First-principles data

- BaPd3Si in Imma: DFT-r2SCAN cell volume V 419.0 Å³, number of atoms in the cell 20, volume per atom 20.95 Å³